When V6PtCd intermetallic (Pm-3) (fixed V6PtIn cell) is calculated with MS-PBEl (remark: doubtful: the average over energy may be far from the value at the Fermi level itself, and can even change the other way), the density of electronic states g(E) within roughly 0.2 eV on either side of the Fermi level is 1.251 states/eV per atom. When C26H26O8 (P-1) is calculated with r2SCAN+rVV10, the formation energy is -0.30 eV atom⁻¹.